Calculated properties

HSE06 + SOC predicts that free holes in SrZrSi2O7 (No. 14) (remark: The holes are so heavy that they may hop rather than move in bands, which the calculation assumes) has a Seebeck coefficient (1e+18 cm⁻³ doping, 600 K) of 745 uV/K, a Seebeck coefficient (1e+19 cm⁻³ doping, 600 K) of 546 uV/K, a Seebeck coefficient (1e+20 cm⁻³ doping, 600 K) of 348 uV/K and a Seebeck coefficient (1e+21 cm⁻³ doping, 600 K) of 154 uV/K.